{"compound": "ScAlO3", "space_group": "R32", "method": "revPBE", "cell volume V (hexagonal axes) [Å³]": 313.9, "number of formula units Z": 6}
{"compound": "YAl4N5", "space_group": "C2/m", "method": "MACE-MPA-0 (machine-learned potential)", "cell volume [Å³]": 205.4, "number of atoms in the cell": 20}
{"compound": "La4NiAl12", "space_group": "Im-3m", "method": "r²SCAN", "unit cell volume [Å³]": 702.1, "number of formula units Z": 2}
{"compound": "CaTiAsBr", "space_group": "Pmm2", "method": "PET-OMat-S (machine-learned potential)", "cell volume V [Å³]": 96.08, "number of formula units Z": 1, "volume per atom [Å³]": 24.02}